Simulation summary

## GaAl4N2As3 [No. 160], (11-20)-oriented surface, slab thickness = 5.5 Å
hybrid DFT (HSE06) results
remark: doubtful: the cells may differ in a second way, such as a distortion that only some of them made, so their differences needn't come from the stated change
E_vac − E_VBM: 5.57 eV

## AgCu2PS4 [No. 31], (010)-oriented surface, top layer 2 S, then 2 Cu, from the bulk band edges
hybrid DFT (HSE06) results
E_vac − E_VBM: 5.89 eV

## TeO2 [C2/c], (010) surface, ending in Te over 2 O, from the bulk band edges
r2SCAN+rVV10 results
E_vac − E_VBM: 5.36 eV

## Li4CaSb2 [No. 166], (11-20)-oriented surface, slab thickness = 9.3 Å
HISS+SOC results
E_vac − E_VBM: 4.26 eV

## BaInNbO5 [No. 15], (110)-oriented surface, top layer O, then Ba, from the bulk band edges
DFT (r2SCAN) results
E_vac − E_VBM: 5.53 eV

## Ca2CuF8 [C2/m], (110) surface, ending in F over Ca, from the bulk band edges
DFT (r2SCAN) results
remark: The electron affinity lies outside the usual range, so it may be wrong
E_vac − E_VBM: 7.50 eV

## Bi2O2S [Pnnm], (110) surface, ending in Bi over O, from the bulk band edges
hybrid DFT (HSE06) results
E_vac − E_VBM: 4.98 eV

## MgZrN2 [No. 141], (101)-oriented surface, top layer MgN, then ZrN, from the bulk band edges
hybrid DFT (HSE06) results
E_vac − E_VBM: 4.65 eV

## Zr2Ru3Sb2 [No. 160], (01-12)-oriented surface, top layer Ru, then 2 Zr, from the bulk band edges
hybrid DFT (HSE06) results
E_vac − E_VBM: 3.66 eV

## Mg2ZnO3 [No. 36], (100)-oriented surface, slab thickness = 4.9 Å
HSEsol results
E_vac − E_VBM: 6.20 eV

## Pb3CdS4 [Imm2], (100) surface, 10.1 Å film
DFT-PBEsol results
E_vac − E_VBM: 4.96 eV

## Mo3Se4S2 [No. 156], (0001)-oriented surface, top layer Se, then Mo, Se and S, from the bulk band edges
r2SCAN+rVV10 results
E_vac − E_VBM: 5.38 eV

## Sn2GeSi2 [No. 12], (001)-oriented surface, 11.5 Å slab, dangling bonds saturated with H
hybrid DFT (HSE06) results
E_vac − E_VBM: 4.67 eV

## Sn2Se3 (tin sesquiselenide) [No. 167], (0001)-oriented surface, slab thickness = 6.5 Å
TM results
E_vac − E_VBM: 5.01 eV

## Sr3NF3 [No. 221], (110)-oriented surface, top layer half a plane of Sr2F2, then SrNF, from the bulk band edges
hybrid DFT (HSE06) results
remark: The ionisation energy lies outside the usual range, so it may be wrong
E_vac − E_VBM: 1.76 eV

## KCaBr3 [Pnma], (001) surface, ending in 2 Br over Br, from the bulk band edges
hybrid DFT (HSE06) results
E_vac − E_VBM: 7.74 eV

## ScIn3GaN5 [No. 160], (11-20)-oriented surface, slab thickness = 3.4 Å
DFT-PBEsol results
E_vac − E_VBM: 4.86 eV

## Ba3Mn2O8 [R-3m], (0001) surface
r2SCAN+rVV10 results
E_vac − E_VBM: 3.01 eV

## Na3VOS3 [No. 36], (010)-oriented surface, top layer Na3S3, then VO, from the bulk band edges
hybrid DFT (HSE06) results
E_vac − E_VBM: 5.96 eV

## PbNiF6 [No. 148], (0001)-oriented surface, top layer half a plane of Ni, then 3 F, from the bulk band edges
hybrid DFT (HSE06) results
E_vac − E_VBM: 10.12 eV

## Cs3(HSeO4)(SeO4) [No. 11], (001)-oriented surface, top layer O, then Cs, from the bulk band edges
hybrid DFT (HSE06) results
E_vac − E_VBM: 7.20 eV

## BaMgO2 [No. 62], (010)-oriented surface, slab thickness = 6.9 Å
DFT-PBEsol results
remark: doubtful: the cells may differ in a second way, such as a distortion that only some of them made, so their differences needn't come from the stated change
E_vac − E_VBM: 4.67 eV

## Sr4PtO6 [No. 167], (10-11)-oriented surface, top layer O, then 2 Sr, from the bulk band edges
DFT (r2SCAN) results
E_vac − E_VBM: 3.02 eV

## BaUTiO6 [No. 14], (001)-oriented surface, top layer O, then O and U, from the bulk band edges
hybrid DFT (HSE06) results
E_vac − E_VBM: 6.77 eV